Calculated properties

Formula & Symmetry & System & Functional & Result \\
\hline
PtPd$_3$Al$_3$Ge & R3 & neutral interstitial O atom ($\mathrm{O_{i}}$), supercell of 32 atoms & DFT-HSE06 & electronic density of states near the Fermi level (within about 0.4 eV) 0.145 states/eV per atom \\
Hf2MnCoIr2Al2 & P-4m2 & - & DFT-r2SCAN & EFG asymmetry parameter η at the Hf site 0.84; EFG tensor eigenvalue V$_{zz}$ for Mn 0.32 ×10²¹ V/m²; EFG asymmetry parameter η at the Mn site 0.00 \\